Calculated properties

1. monoclinic Bi4Te3S3 [Pm]: DFT (PBE) net magnetic moment 0.00 μB/formula unit
2. Li3Ag2F4 [P-3m1]: r2SCAN meta-GGA total magnetic moment per formula unit 0.00 μB